crystal & symmetry & system & measured & functional & remark & result \\
\hline
cubic strontium chloride & - & - & band gap = 7.5 eV & DSH & - & theoretical energy gap 8.32 eV \\
Zn5Al7 & Pmm2 & (032) surface & - & r2SCAN & - & surface energy per unit area 0.78 J/m^2 \\
hexagonal gallium telluride & - & - & - & a photodiode's simulation (drift-diffusion, with HSE06's gap and AMSET on r²SCAN's bands) & - & PD bandwidth 31.22 GHz; η × f$_{3dB}$ 18.53 GHz; saturation photocurrent per unit area 3664.9 A/cm² \\
Cr$_2$CoIr$_8$ & #12 & - & - & r2SCAN & - & first-neighbor distance r(Cr–Ir) 2.63 Å; shortest Ir–Ir bond length 2.66 Å; first-neighbor distance r(Co–Ir) 2.68 Å \\
Nb$_2$TeSe$_3$ & #156 & - & - & BEEF-vdW & - & mean atomic volume 24.3 A^3/atom \\
Ag$_3$F$_4$ & #139 & - & - & r2SCAN & - & position of the reflectivity dip 620 nm; minimum reflectance of the dip 0.0 % \\
Cu$_3$VTe$_3$S & #160 & Pm dopant on a Cu site, in the growth limit that most favours this defect & - & r²SCAN with HSE06 band edges & further charges may be stable & defect formation enthalpy with the Fermi energy at midgap 2.82 eV \\
NiAuSb$_2$ & #164 & - & - & r2SCAN & - & B$_0$ 103 GPa \\
Ca4V3O7 & R-3m & - & - & r²SCAN+U & - & density 4.24 g/cc; signed distance to the hull of all other phases (positive above) 29 meV atom⁻¹ \\
CsTmZnTe$_3$ & #63 & - & - & r²SCAN+rVV10 & 4f levels left out & theoretical min. direct gap 1.72 eV; theoretical E$_g$^SOC 1.48 eV; theoretical smallest direct gap including spin–orbit coupling (SOC) 1.48 eV \\
MnSbSe & #14 & - & - & r2SCAN & - & N(E$_F$) including spin-orbit coupling 0.25 per eV per atom \\
ZrIr6Zn5 & Cmmm & - & - & r2SCAN & - & Fermi-level DOS projected onto Zr 4d orbitals (per eV per Zr atom) 0.25; Fermi-level DOS projected onto Ir 5d orbitals (per eV per Ir atom) 0.48; Fermi-level DOS projected onto Zn 3d orbitals (per eV per Zn atom) 0.024 \\
GaSb$_{0.8125}$As$_{0.1875}$/InAs (substrate: GaSb(001)) & - & - & - & HSE06 with spin–orbit coupling & - & conduction band lineup (second layer measured from the first layer) -0.632 eV; valence band lineup (first layer measured from the second layer) 0.523 eV; theoretical E$_g$(first layer) 0.371 eV; theoretical E$_g$(second layer) 0.263 eV \\
Sr$_2$Mg(BO$_3$)$_2$ & #12 & - & - & r2SCAN & - & B/G 1.97; v$_l$ 6.58 km s⁻¹; transverse speed of sound 3.62 km s⁻¹; average acoustic velocity 4.04 km s⁻¹; Θ$_D$ 535 K; minimal lattice thermal conductivity (k$_{min}$) 1.5 W/m-K \\
Sc$_5$Cu$_2$Ga$_5$ & #12 & - & - & r2SCAN & - & zz component of the Cu electric-field-gradient tensor in its principal axis system -1.20 ×10²¹ V/m²; asymmetry parameter η of the Cu EFG tensor 0.25; abs(C$_Q$) for Cu 6.38 MHz; highest Cu NQR frequency 3.22 MHz \\
Cr$_5$(PO$_4$)$_4$ & #2 & - & - & Boltzmann equation in r²SCAN+U & - & wave-like tunneling fraction of the lattice thermal conductivity at 300 K from the Boltzmann transport equation with r2SCAN+U 12.42 %; mean relative phonon linewidth at 300 K (BTE, r2SCAN+U) 1.96 % \\